MgFePd6 [P4/mmm]; r2SCAN; bulk modulus: 161 GPa
orthorhombic Cr3Rh5 [#38]; r2SCAN; bulk modulus: 208 GPa
orthorhombic TaMo3 [#71]; r2SCAN; bulk modulus: 257 GPa
orthorhombic Na3MnAs2 [#72]; r2SCAN; bulk modulus: 22 GPa
TaNbC2 [Pm]; PET-MAD-S 1.6 (machine-learned potential); bulk modulus: 236 GPa
monoclinic Ag2Au [#8]; r2SCAN; bulk modulus: 117 GPa
MgHg2O3 [Pmm2]; SevenNet-l3i5 (machine-learned potential); bulk modulus: 88 GPa
MgHgTe2 [Pmn21]; PET-OMAD-S (machine-learned potential); bulk modulus: 37 GPa
Sc2Ir2O7 [Fd-3m]; r2SCAN; bulk modulus: 228 GPa
triclinic C16H18N4Na2O12V2 [#2]; r2SCAN+rVV10; bulk modulus: 18 GPa
tetragonal ordered Ga0.5Al0.5Sb [#115]; r2SCAN+rVV10; bulk modulus: 57 GPa
PrPdZn [P-62m]; r2SCAN; bulk modulus: 85 GPa